{"formula": "warwickite-type MgGaO(BO3)", "xc": "AMSET without the carriers' screening of phonons (r2SCAN's bands fitted to HSE06's, with spin-orbit coupling)", "fraction of electron scattering due to polar phonons in the pure crystal at 900 K [%]": 98, "best-to-worst-axis S²σ ratio at 900 K from AMSET, at the electron concentration that maximizes the best-axis S²σ": 1.6, "(S²σ)_max along the best-performing axis (n-type, T = 900 K, AMSET) [μW/(cm K²)]": 2.5, "σ (AMSET, n_e = 10¹⁹ cm⁻³, T = 900 K) [S/cm]": 11, "μ_n from AMSET at 900 K and 10¹⁹ electrons/cm³ [cm²/Vs]": 7}